Simulation summary

Q: What does DFT-r2SCAN give for AlMgPt<sub>6</sub> (space group P4/mmm, No. 123)?
A: The formation energy is -0.67 eV per atom.

Q: What does DFT-HSE06 give for Bi<sub>2</sub>Mn (space group Pnnm, No. 58) (remark: not the ground state; doubtful: it relaxed to a cell whose proportions differ from the given one's by over 8%)?
A: The formation energy is 0.00 eV per atom.

Q: What does DFT-r2SCAN give for Ca<sub>2</sub>P<sub>3</sub>PdZn<sub>2</sub> (space group P6<sub>3</sub>/mmc, No. 194)?
A: The formation energy is -0.94 eV per atom.

Task: estimate the DFT-r2SCAN result for AuGaNi (space group C2/m, No. 12).
Answer: formation energy -0.22 eV per atom